Q: What does GGA-PBEsol give for FePt4Ni4 (No. 139) (ε_[100] = -1.6%, uniaxial)?
A: The net magnetic moment is 0.76 μB per atom.

Q: What does r2SCAN+rVV10 give for Rb2Mn3S4 (No. 72)?
A: The net magnetic moment is 0.00 μB per atom.

Q: What does TM give for MnRhCoAl (No. 216)?
A: The net magnetic moment is 1.01 μB per atom.

Q: What does HSE06+D3 give for TaWReSe6 (No. 1)?
A: The net magnetic moment is 0.00 μB per atom.